DFT results

| Formula | Space group | System | Method | Result |
|---|---|---|---|---|
| LiGaRh4O8 | F-43m | at 600 K | r²SCAN | cubic forces at classical thermal displacements percent of harmonic 21; four phonon percent of heat carrying phonons scattering 6; tunnelling percent of conductivity 2 |
| kieserite (MgSO4·H2O) | - | at 300 K | r²SCAN | cubic forces at classical thermal displacements percent of harmonic 15 |
| tetragonal BeCdS2 | I-42d, No. 122 | at 300 K | r²SCAN | cubic forces at classical thermal displacements percent of harmonic 19; four phonon percent of heat carrying phonons scattering 9; tunnelling percent of conductivity 1 |
| orthorhombic Er2S3 | Pnma, No. 62 | at 600 K | r²SCAN | cubic forces at classical thermal displacements percent of harmonic 21; four phonon percent of heat carrying phonons scattering 10; tunnelling percent of conductivity 16 |